Calculated properties

r²SCAN with spin–orbit coupling predicts that Co3Pt (Pmmm) has a spin magnetization of 1.48 T. Experiment gives Co3Pt (hexagonal, P63/mmc) a saturation magnetisation of 1.4 T.